Calculated properties

cubic CoSnSi [#216] | r²SCAN | average volume per atom 16 Å^3/atom
P-43m Cu3VS4(110) on F-43m SiC(110) | r2SCAN+rVV10 | work of separation per unit area 1.35 J/m² | d_min (film–substrate) 1.97 angstrom | interfacial dipole shift -0.883 eV
tetragonal Ba2Sr2Mg4Si3Ge [#107] | PET-OMAD-S (machine-learned potential) | lowest zone-centre optic mode frequency (negative when imaginary) 75.02 cm⁻¹
rhombohedral SrCN2(01-12) covered by cubic LaPt2(110) | r2SCAN+rVV10 (remark: this method failed a lab check: work of separation) | work of separation per unit area 1.08 J/m²